At the r²SCAN+rVV10 level, C11H9ClCuN9 (#11) shows a conduction-band effective mass of 6.00 m0.